First-principles data

Q: What does r2SCAN with HSE06 band edges give for a samarium atom occupying a germanium lattice site in tetragonal Be2GeSiP4 (I-4) (growth conditions most conducive to defect formation)?
A: The formation energy with Fermi level at valence band top (charge 0) is 3.92 eV and the formation energy with Fermi level at valence band top (charge -1) is 4.16 eV.

Q: What does r2SCAN with HSE06 band edges give for a cobalt atom occupying a tin lattice site in β-NaFeO2-type magnesium tin nitride (μ_i fixed by the host's decomposition phases)?
A: The formation energy with Fermi level at valence band top (charge +3) is 1.59 eV, the formation energy with Fermi level at valence band top (charge +2) is 1.20 eV, the formation energy with Fermi level at valence band top (charge +1) is 1.35 eV, the formation energy with Fermi level at valence band top (charge 0) is 2.38 eV, the formation energy with Fermi level at valence band top (charge -1) is 4.16 eV and the formation energy with Fermi level at valence band top (charge -2) is 7.19 eV.

Q: What does r2SCAN with HSE06 band edges give for a silicon vacancy in tetragonal Ag2HgSiS4 (I-42m) (growth conditions most conducive to defect formation)?
A: The formation energy with Fermi level at valence band top (charge -2) is 4.29 eV, the formation energy with Fermi level at valence band top (charge -3) is 6.21 eV and the formation energy with Fermi level at valence band top (charge -4) is 8.05 eV.

Q: What does r2SCAN+rVV10 with HSE06 band edges give for a magnesium vacancy in tetragonal MgIn2SnAs4 (I-42m) (growth conditions most conducive to defect formation) (remark: further charges may be stable)?
A: The formation energy with Fermi level at valence band top (charge +2) is 1.70 eV, the formation energy with Fermi level at valence band top (charge +1) is 2.16 eV, the formation energy with Fermi level at valence band top (charge 0) is 2.62 eV and the formation energy with Fermi level at valence band top (charge -2) is 2.96 eV.

Task: estimate the r2SCAN with HSE06 band edges result for O vacancy in Bi4O7 (P-1) (site 2i at 0.29 0.05 0.44, in equilibrium with the phases into which the crystal would decompose) (remark: further charges may be stable; From another starting structure this defect rearranged the whole cell, so a lower form exists, its energies are upper limits, and its levels may be wrong).
Answer: formation energy with Fermi level at valence band top (charge 0) 0.60 eV

Task: estimate the r2SCAN with HSE06 band edges result for an oxygen atom occupying a fluorine lattice site in α-yttrium fluorosulfide (P4/nmm) (growth conditions most conducive to defect formation).
Answer: formation energy with Fermi level at valence band top (charge 0) 1.09 eV and formation energy with Fermi level at valence band top (charge -1) 1.47 eV

Q: What does r2SCAN with HSE06 band edges give for a rhodium vacancy in arsenopyrite-type rhodium diphosphide (growth conditions most conducive to defect formation)?
A: The formation energy with Fermi level at valence band top (charge -1) is 5.16 eV, the formation energy with Fermi level at valence band top (charge -2) is 5.80 eV and the formation energy with Fermi level at valence band top (charge -3) is 7.00 eV.

Task: estimate the r2SCAN with HSE06 band edges result for Mg on In's site in Sr2InNbO6 (P21/c) (in the growth that favours it most) (remark: further charges may be stable).
Answer: formation energy with Fermi level at valence band top (charge +2) -0.54 eV and formation energy with Fermi level at valence band top (charge -1) 2.10 eV

Q: What does r2SCAN with HSE06 band edges give for O on S's site in LaGaOS2 (Pbcm) (site 4d at 0.34 0.51 0.25, in the growth that favours it most)?
A: The formation energy with Fermi level at valence band top (charge -1) is 3.88 eV and the formation energy with Fermi level at valence band top (charge -2) is 6.17 eV.

Task: estimate the r2SCAN with HSE06 band edges result for a strontium vacancy in β-strontium cyanamide (growth conditions most conducive to defect formation) (remark: further charges may be stable).
Answer: formation energy with Fermi level at valence band top (charge 0) 5.80 eV, formation energy with Fermi level at valence band top (charge -1) 6.52 eV and formation energy with Fermi level at valence band top (charge -2) 8.35 eV

Q: What does r2SCAN with HSE06 band edges give for a chlorine atom occupying an oxygen lattice site in fergusonite lutetium tantalate (C2/c) (8f (0.16, 0.29, 0.66), growth conditions giving the lowest defect formation energy) (remark: further charges may be stable)?
A: The formation energy with Fermi level at valence band top (charge +1) is -1.43 eV, the formation energy with Fermi level at valence band top (charge 0) is 2.80 eV and the formation energy with Fermi level at valence band top (charge -1) is 7.53 eV.

Task: estimate the r2SCAN+rVV10 with HSE06 band edges result for the thorium self-interstitial in beta-thorium tetrachloride (growth conditions most conducive to defect formation) (remark: From another starting structure this defect rearranged the whole cell, so a lower form exists, its energies are upper limits, and its levels may be wrong).
Answer: formation energy with Fermi level at valence band top (charge +4) -12.17 eV, formation energy with Fermi level at valence band top (charge +3) -9.71 eV, formation energy with Fermi level at valence band top (charge +2) -6.74 eV, formation energy with Fermi level at valence band top (charge +1) -2.92 eV, formation energy with Fermi level at valence band top (charge 0) 1.38 eV and formation energy with Fermi level at valence band top (charge -1) 6.01 eV

Q: What does r2SCAN+rVV10 with HSE06 band edges give for a sulfur-on-antimony antisite in kermesite (antimony oxysulfide) (P-1) (2i, frac. coords. 0.01 0.16 0.13, growth conditions minimizing the defect's E_form)?
A: The formation energy with Fermi level at valence band top (charge -1) is 4.17 eV.

Task: estimate the r2SCAN+rVV10 with HSE06 band edges result for a lithium atom occupying a magnesium lattice site in tetragonal Cu2MgGeTe4 (I-42m) (growth conditions most conducive to defect formation).
Answer: formation energy with Fermi level at valence band top (charge 0) 0.38 eV and formation energy with Fermi level at valence band top (charge -1) 0.42 eV

Q: What does r2SCAN+rVV10 with HSE06 band edges give for a hydrogen interstitial in tetragonal ZrOTe (P4/nmm) (growth conditions most conducive to defect formation)?
A: The formation energy with Fermi level at valence band top (charge +1) is 1.18 eV and the formation energy with Fermi level at valence band top (charge -1) is 1.95 eV.

Q: What does r2SCAN with HSE06 band edges give for a lithium atom occupying a zinc lattice site in tetragonal Sr2ZnMoO6 (growth conditions most conducive to defect formation)?
A: The formation energy with Fermi level at valence band top (charge -1) is 1.84 eV.